[r²SCAN] Nb6Ba4O19 (space group I23, no. 197): heat of formation = -3.09 eV atom⁻¹
[LAK] AcAs (space group Fm-3m, no. 225): heat of formation = -1.69 eV atom⁻¹
[r2SCAN+rVV10] UCaAs2 (space group R-3m, no. 166): heat of formation = -1.28 eV atom⁻¹
[r2SCAN+rVV10] La3N2 (space group R-3m, no. 166): heat of formation = -1.29 eV atom⁻¹
[r²SCAN] Co6Ir (space group C2/m): heat of formation = 0.01 eV atom⁻¹
[r²SCAN] Ir2CoFe3 (space group P-3m1, no. 164): heat of formation = -0.17 eV atom⁻¹
[r2SCAN+rVV10] TcNa3Cl8 (space group C222, no. 21): heat of formation = -1.45 eV atom⁻¹
[r²SCAN] Zn3Cu2Ni3 (space group Immm, no. 71): heat of formation = -0.16 eV atom⁻¹